DFT results

Compound	Symmetry	Theory	Remark	Energy of formation [eV/atom]
MnNi	P4/mmm	r2SCAN meta-GGA	-	-0.3
Sr2Mo3As3	No. 187	r2SCAN meta-GGA	-	-0.8
BaAu2BAs	No. 107	r2SCAN-L	-	-0.3
Ag2InSiTe4	No. 42	r2SCAN+rVV10	-	-0.1
NaBaScWO6	No. 216	r2SCAN meta-GGA	-	-3.0
Hf3TiZn	No. 63	BEEF-vdW	doubtful: it includes the strain energy of another functional's geometry	0.0
SrAu2Al3	C2/m	r2SCAN meta-GGA	-	-0.6
TaPdGe	No. 186	optB86b-vdW	-	-0.3